KTm2Cu3Se5 (Cmcm) was studied in r2SCAN meta-GGA, where its avg. Bader vol. (K) equals 20.8 Å^3, its avg. Bader vol. (Tm) equals 14.7 Å^3, its avg. Bader vol. (Cu) equals 14.6 Å^3 and its avg. Bader vol. (Se) equals 29.8 Å^3. Within r2SCAN meta-GGA, Ga₄Rh₂NiLa (R3̄m, no. 166) is found to have an avg. Bader vol. (La) of 23.7 Å^3, an avg. Bader vol. (Ni) of 11.8 Å^3, an avg. Bader vol. (Rh) of 19.8 Å^3 and an avg. Bader vol. (Ga) of 15.1 Å^3. Within r2SCAN meta-GGA, PdCoLaAs₂ (P4/nmm, no. 129) is found to have an avg. Bader vol. (La) of 20.3 Å^3, an avg. Bader vol. (Co) of 12.7 Å^3, an avg. Bader vol. (Pd) of 18.2 Å^3 and an avg. Bader vol. (As) of 19.1 Å^3. Within r2SCAN meta-GGA, CsK2Al3F12 (R-3m) is found to have an avg. Bader vol. (Cs) of 29.7 Å^3, an avg. Bader vol. (K) of 23.5 Å^3, an avg. Bader vol. (Al) of 3.1 Å^3 and an avg. Bader vol. (F) of 15.0 Å^3. Within r2SCAN meta-GGA, cubic AlP is found to have an avg. Bader vol. (Al) of 6.3 Å^3 and an avg. Bader vol. (P) of 34.8 Å^3. Ca2Pt3Ge5 (Cmc21) was studied in r2SCAN meta-GGA, where its avg. Bader vol. (Ca) equals 12.5 Å^3, its avg. Bader vol. (Pt) equals 23.5 Å^3 and its avg. Bader vol. (Ge) equals 17.5 Å^3. YSc2MgN (P4/mmm) was studied in r2SCAN meta-GGA, where its avg. Bader vol. (Y) equals 19.5 Å^3, its avg. Bader vol. (Sc) equals 16.2 Å^3, its avg. Bader vol. (Mg) equals 31.5 Å^3 and its avg. Bader vol. (N) equals 16.4 Å^3. Sn₄Cu₂TiZr (P4mm, no. 99) was studied in r2SCAN meta-GGA, where its avg. Bader vol. (Zr) equals 16.1 Å^3, its avg. Bader vol. (Ti) equals 12.4 Å^3, its avg. Bader vol. (Cu) equals 14.9 Å^3 and its avg. Bader vol. (Sn) equals 24.1 Å^3. AlCuTi₂ (P4/mmm, no. 123) was studied in r2SCAN meta-GGA, where its avg. Bader vol. (Ti) equals 12.1 Å^3, its avg. Bader vol. (Cu) equals 19.4 Å^3 and its avg. Bader vol. (Al) equals 16.9 Å^3. Within r2SCAN meta-GGA, Ni₅LaP₃ (Cmcm, no. 63) is found to have an avg. Bader vol. (La) of 20.0 Å^3, an avg. Bader vol. (Ni) of 11.0 Å^3 and an avg. Bader vol. (P) of 15.2 Å^3. Within r2SCAN meta-GGA, Sc₇Y (Fm3̄m, no. 225) is found to have an avg. Bader vol. (Y) of 25.2 Å^3 and an avg. Bader vol. (Sc) of 24.7 Å^3. Within r2SCAN meta-GGA, FeCo7Ir2 (P-1) is found to have an avg. Bader vol. (Fe) of 10.5 Å^3, an avg. Bader vol. (Co) of 10.7 Å^3 and an avg. Bader vol. (Ir) of 16.8 Å^3. Within r²SCAN+rVV10, PuTl₂GeTe₄ (P2/m, no. 10) is found to have an avg. Bader vol. (Tl) of 31.5 Å^3, an avg. Bader vol. (Pu) of 22.4 Å^3, an avg. Bader vol. (Ge) of 20.7 Å^3 and an avg. Bader vol. (Te) of 39.4 Å^3. Within r2SCAN meta-GGA, Ni₇Nb₆ mu phase is found to have an avg. Bader vol. (Nb) of 14.9 Å^3 and an avg. Bader vol. (Ni) of 12.7 Å^3. Within r2SCAN meta-GGA, C14 Laves phase Ru₂Zr is found to have an avg. Bader vol. (Zr) of 13.7 Å^3 and an avg. Bader vol. (Ru) of 17.7 Å^3. FeMnZr (Imma, no. 74) was studied in r2SCAN meta-GGA, where its avg. Bader vol. (Zr) equals 15.0 Å^3, its avg. Bader vol. (Mn) equals 15.2 Å^3 and its avg. Bader vol. (Fe) equals 15.8 Å^3. Tl2CO3 (C2/m) was studied in r²SCAN+rVV10, where its avg. Bader vol. (Tl) equals 28.2 Å^3, its avg. Bader vol. (C) equals 3.4 Å^3 and its avg. Bader vol. (O) equals 14.2 Å^3. Within r2SCAN meta-GGA, MoFeRh2 (I4/mmm) is found to have an avg. Bader vol. (Mo) of 13.3 Å^3, an avg. Bader vol. (Fe) of 10.7 Å^3 and an avg. Bader vol. (Rh) of 15.6 Å^3. Mn₄Sc₃Ge₄ (Immm, no. 71) was studied in r2SCAN meta-GGA, where its avg. Bader vol. (Sc) equals 11.9 Å^3, its avg. Bader vol. (Mn) equals 14.4 Å^3 and its avg. Bader vol. (Ge) equals 23.6 Å^3. Within r²SCAN+U, MgV2O2(PO4)2 (P1) is found to have an avg. Bader vol. (Mg) of 5.0 Å^3, an avg. Bader vol. (V) of 6.9 Å^3, an avg. Bader vol. (P) of 2.8 Å^3 and an avg. Bader vol. (O) of 14.6 Å^3. Within r2SCAN meta-GGA, LiSbO₃ (Pnna, no. 52) is found to have an avg. Bader vol. (Li) of 3.1 Å^3, an avg. Bader vol. (Sb) of 9.0 Å^3 and an avg. Bader vol. (O) of 14.0 Å^3. Within r2SCAN meta-GGA, AuTi₆Sb (Pm3̄, no. 200) is found to have an avg. Bader vol. (Ti) of 13.3 Å^3, an avg. Bader vol. (Au) of 28.1 Å^3 and an avg. Bader vol. (Sb) of 28.0 Å^3. Within r2SCAN meta-GGA, Cd₂PbBaF₈ (I4̄m2, no. 119) is found to have an avg. Bader vol. (Ba) of 22.8 Å^3, an avg. Bader vol. (Pb) of 20.6 Å^3, an avg. Bader vol. (Cd) of 14.6 Å^3 and an avg. Bader vol. (F) of 14.1 Å^3. Within r²SCAN+rVV10, Pb₂AgCsCl₇ (I4̄m2, no. 119) is found to have an avg. Bader vol. (Cs) of 39.4 Å^3, an avg. Bader vol. (Ag) of 19.2 Å^3, an avg. Bader vol. (Pb) of 21.3 Å^3 and an avg. Bader vol. (Cl) of 32.0 Å^3.